Calculated properties

According to SevenNet-l3i5 (machine-learned potential), Pb4Sn2S2Te3Se in Cm has a cell volume V of 739.7 Å³ and a number of formula units Z of 2. According to r2SCAN, W3Mo5 in C2 has a cell volume V of 252.8 Å³, a number of formula units Z of 2 and a volume per atom of 15.80 Å³. At the HSE06 level, BiSnSbO6 in P312 shows a cell volume V (Z = 1) of 122.9 Å³ and a volume per atom of 13.66 Å³. At the r2SCAN+D4 level, AlSbO3 in P-31m shows a cell volume V of 176.9 Å³ and a number of formula units Z of 2. At the r2SCAN0 level, GaRhF6 in R-3 shows a cell volume V (hexagonal axes) of 276.9 Å³ and a number of formula units Z of 3. According to HSE06+D3, ordered In0.5Al0.5S0.25Se0.75 in Cm has a cell volume V of 427.5 Å³ and a number of atoms in the cell of 16. According to RPBE+U, half-Heusler lanthanum platinum bismuthide has a cell volume V (12 atoms) of 346.7 Å³. At the r2SCAN level, Ba2SrNb2O8 in P2_1 shows a cell volume V (Z = 2) of 437.1 Å³ and a volume per atom of 16.81 Å³. According to r2SCAN, Ga4N3P in R3m has a cell volume V (hexagonal axes) of 321.2 Å³ and a number of formula units Z of 3. At the vdW-DF-C09 level, Sr2TiSnO6 in P4/mmm shows a cell volume V (Z = 1) of 127.7 Å³. According to r2SCAN, SrCa2Mg6N6 in P-31m has a cell volume V (Z = 1) of 202.9 Å³. At the r2SCAN level, double perovskite Cs2CuSbCl6 shows a cell volume V (40 atoms) of 1124 Å³. At the PBE level, HfSnO4 in I4_1md shows a cell volume V (Z = 4) of 306.2 Å³. At the PBE level, GaAlN2 in P3m1 shows a cell volume V of 45.05 Å³ and a number of formula units Z of 1. According to r2SCAN+rVV10, Na3ScCl6 in P21/c has a cell volume V of 454.2 Å³ and a number of atoms in the cell of 20. According to r2SCAN, Pd5ZnSe in P4/mmm has a cell volume V (7 atoms) of 109.5 Å³ and a volume per atom of 15.64 Å³.